Formula & Space group & Functional & Result \\
\hline
HoRhGe & Pnma & r2SCAN meta-GGA & Ho 5d PDOS at EF (states/eV/Ho atom) 0.40; Rh 4d PDOS at EF (states/eV/Rh atom) 0.37; Ge 4s PDOS at EF (states/eV/Ge atom) 0.024; Ge 4p PDOS at EF (states/eV/Ge atom) 0.29 \\
PtYb₂ & Pnma & r2SCAN meta-GGA & Yb 5d PDOS at EF (states/eV/Yb atom) 0.26; Yb 4f PDOS at EF (states/eV/Yb atom) 0.62; Pt 5d PDOS at EF (states/eV/Pt atom) 0.10 \\
NbZr₂B₆ & P6/mmm & r2SCAN meta-GGA & Zr 4d PDOS at EF (states/eV/Zr atom) 0.34; Nb 4d PDOS at EF (states/eV/Nb atom) 0.65; B 2p PDOS at EF (states/eV/B atom) 0.076 \\
Mo₃Tm₂Si₄ & P2₁/c & r2SCAN meta-GGA & Tm 5d PDOS at EF (states/eV/Tm atom) 0.18; Mo 4d PDOS at EF (states/eV/Mo atom) 0.63; Si 3p PDOS at EF (states/eV/Si atom) 0.065 \\
Bi₄La₃Sr & P2/c & r2SCAN+rVV10 & Sr 4d PDOS at EF (states/eV/Sr atom) 0.31; La 5d PDOS at EF (states/eV/La atom) 0.22; La 4f PDOS at EF (states/eV/La atom) 0.12; Bi 6s PDOS at EF (states/eV/Bi atom) 0.003; Bi 6p PDOS at EF (states/eV/Bi atom) 0.81 \\
GaCa & Pnma & r2SCAN meta-GGA & Ca 3d PDOS at EF (states/eV/Ca atom) 0.43; Ga 4s PDOS at EF (states/eV/Ga atom) 0.027; Ga 4p PDOS at EF (states/eV/Ga atom) 0.65 \\
Y8SnSb5 & I-4 & r2SCAN+rVV10 & Y 4d PDOS at EF (states/eV/Y atom) 0.82; Sn 5s PDOS at EF (states/eV/Sn atom) 0.007; Sn 5p PDOS at EF (states/eV/Sn atom) 0.17; Sb 5s PDOS at EF (states/eV/Sb atom) 0.006; Sb 5p PDOS at EF (states/eV/Sb atom) 0.12 \\
Sb3As & R-3m & r2SCAN+rVV10 & Sb 5s PDOS at EF (states/eV/Sb atom) 0.045; Sb 5p PDOS at EF (states/eV/Sb atom) 0.30; As 4s PDOS at EF (states/eV/As atom) 0.039; As 4p PDOS at EF (states/eV/As atom) 0.29 \\
PbZn₅Nd₂ & Cmcm & r2SCAN meta-GGA & Nd 5d PDOS at EF (states/eV/Nd atom) 0.89; Zn 3d PDOS at EF (states/eV/Zn atom) 0.008; Pb 6s PDOS at EF (states/eV/Pb atom) 0.007; Pb 6p PDOS at EF (states/eV/Pb atom) 0.19 \\
Co₂FeTi & P4/mmm & r2SCAN meta-GGA & Ti 3d PDOS at EF (states/eV/Ti atom) 0.59; Fe 3d PDOS at EF (states/eV/Fe atom) 0.19; Co 3d PDOS at EF (states/eV/Co atom) 0.13 \\
Co3Ni12Ga & P4/mmm & r2SCAN meta-GGA & Co 3d PDOS at EF (states/eV/Co atom) 1.30; Ni 3d PDOS at EF (states/eV/Ni atom) 0.74; Ga 4s PDOS at EF (states/eV/Ga atom) 0.055; Ga 4p PDOS at EF (states/eV/Ga atom) 0.17 \\
Pt₆NpB₂ & P6/mmm & r2SCAN meta-GGA & Np 6d PDOS at EF (states/eV/Np atom) 0.23; Np 5f PDOS at EF (states/eV/Np atom) 0.58; Pt 5d PDOS at EF (states/eV/Pt atom) 0.23; B 2p PDOS at EF (states/eV/B atom) 0.15 \\